Ru₂IrO₆ (space group P3̄m1), +1.6% biaxial (0001) strain at constant perpendicular cell length
functional: HSE06
calculated band gap E_g: 0.00 eV

Sr₃Ni₂Cu₂As₄ (space group P3̄m1)
functional: HSE06
calculated band gap E_g: 0.00 eV

LaCe₃Ac₂N₆ (space group C2/m)
functional: HSE06
calculated band gap E_g: 0.00 eV

SrO (space group R3m)
functional: r2SCANh
calculated band gap E_g: 4.35 eV
experiment: SrO (Fm-3m): band gap = 5.8 eV

CaZrGeO₅ (space group C2/c)
functional: r2SCAN0
calculated band gap E_g: 6.80 eV

RbKSiSeS2 (space group C2/m)
functional: HSE06
calculated band gap E_g: 3.52 eV

C14H14N4O6 (space group P-1), at 1.5 GPa
functional: GW (G₀W₀@PBE)
calculated band gap E_g: 4.26 eV

CaLi₂InS₄ (space group I4̄2m)
functional: HSEsol
calculated band gap E_g: 0.00 eV

Nb₃TeCl₇ (space group P3m1)
functional: RS-DDH
calculated band gap E_g: 1.76 eV

K₂ReH₉ (space group P6̄2m), at the r2SCAN geometry
functional: evGW0
calculated band gap E_g: 8.25 eV

FeNiAs4 (space group P2/m)
functional: r2SCAN
calculated band gap E_g: 0.00 eV

Li₇TaO₆ (space group R3), [0001] axis strained uniaxially by -2.4%
functional: HSE06
calculated band gap E_g: 6.08 eV

Mo₅Ga₂ (space group P2/m), spin polarization neglected
functional: r2SCAN
calculated band gap E_g: 0.00 eV

Si₃C₂S₂ (space group P4₂/nmc)
functional: HSE06
calculated band gap E_g: 1.06 eV

CsTlCl₂ (space group R3̄m)
functional: HSE06
calculated band gap E_g: 4.43 eV

Y₃MnO₇ (space group Amm2)
functional: HSE06
calculated band gap E_g: 0.79 eV